Within DFT-r2SCAN, the Sr-Mg-Ir compound SrMg4Ir2 (P4_2/mnm, No. 136) is found to have a states at the Fermi level of 0.37 per eV per atom.

the Au-Sn compound Au3Sn2 (P-3m1, No. 164) was studied in DFT-r2SCAN, where its plasma frequency equals 6.78 eV, its rms Fermi velocity equals 11.1 ×10⁵ m/s, its resistivity times mean free path equals 12.2 ×10⁻¹⁶ Ω m², its lowest plasma frequency equals 6.66 eV, its highest plasma frequency equals 7.00 eV and its resistivity times mean free path along best axis equals 11.8 ×10⁻¹⁶ Ω m².

α-sodium manganese dioxide was studied in DFT-r2SCAN, where its mean spins with what they induce (Mn) equals 3.94 μB.

tungsten dinitride (WN2) (Fd-3m, No. 227) (+3.6% biaxial strain parallel to (001)) was studied in DFT-r2SCAN, where its lowest optical phonon at the zone centre (negative if imaginary) equals 107.8 cm⁻¹, its mean lattice thermal conductivity at 300 K equals 8.465 W/(m K), its lattice thermal conductivity across the c axis at 300 K equals 9.069 W/(m K), its lattice thermal conductivity along the c axis at 300 K equals 7.257 W/(m K) and its mean lattice thermal conductivity at 300 K with a single isotope of each element equals 8.487 W/(m K).

sekaninaite (Fe2Al4Si5O18) was studied in r²SCAN+U, where its mean electron effective mass equals 22.00 electron masses.

lithium tetraiodoindate (LiInI4) (P2_1/c, No. 14) was studied in r²SCAN shifted to the HSE06 gap + spin-orbit coupling, where its onset of direct absorption at 1 per μm equals 2.93 eV, its computed onset above band gap equals 0.02 eV, its onset of direct absorption at 10 per μm equals 3.48 eV, its direct absorption at 589 nm equals 0.00 per μm and its efficiency of an ideal solar cell 0.5 μm thick by direct absorption equals 5.3 %.

Within DFT-r2SCAN, the (101) surface of Sc2Cr4Si5 (Ibam) (ending in Si over Sc) is found to have a surface energy of 1.68 J/m².

Within r²SCAN+U, Ce3(BO3)2Cl3 (P63/m) is found to have a net magnetic moment of 0.21 μB per atom.

Within r²SCAN+rVV10, SnTeSe (Pmn2_1, No. 31) is found to have an electrons per atom (filled shells, Sn 5s) of 1.3, a band centre from the Fermi level (filled shells, Sn 5s) of -7.67 eV, an electrons per atom (filled shells, Sn 5p) of 2.2, an electrons per atom (filled shells, Te 5s) of 1.8, a band centre from the Fermi level (filled shells, Te 5s) of -10.77 eV and an electrons per atom (filled shells, Te 5p) of 4.2.

niobium tetratelluride (NbTe4) (P4/ncc, No. 130) was studied in r²SCAN+rVV10, where its formation energy equals -0.39 eV per atom.

Hf2TiC3 (hafnium titanium carbide) (P-3m1, No. 164) was studied in DFT-r2SCAN, where its elastic constant (C11) equals 499 GPa, its elastic constant (C12) equals 120 GPa, its elastic constant (C13) equals 124 GPa, its elastic constant (C33) equals 492 GPa, its elastic constant (C44) equals 192 GPa and its elastic constant (C14) equals 3.7 GPa.

chromium arsenide (CrAs) (P6_3/mmc, No. 194) was studied in DFT-PBEsol, where its current weighted mean free path at 300 K equals 7.1 nm and its size of the currents spin polarisation equals 0.0 %.

TiP-type molybdenum monocarbide (at p = 8 GPa) was studied in DFT-PBEsol (remark: without LO-TO splitting), where its highest zone-center phonon frequency equals 736 cm⁻¹.

Within DFT-r2SCAN, KMg2Cd2As3 (potassium magnesium cadmium arsenide) (R-3m, No. 166) is found to have a hole mass (harmonic mean over directions) of 0.120 m_e.

A cobalt-for-gallium substitution in BaGa2Ge2O8 (P2_1/c, No. 14) (at (0.43, 0.08, 0.73) on a 4e lattice site) was studied in r²SCAN with HSE06 band edges (remark: further charges may be stable), where its unpaired electrons (charge +1) equals 5, its unpaired electrons (charge 0) equals 4 and its unpaired electrons (charge -1) equals 3.

Within r²SCAN+rVV10, the Rb-K-Ag-Bi compound RbKAgBi (Amm2, No. 38) is found to have a volume of 36.7 Å³ per atom.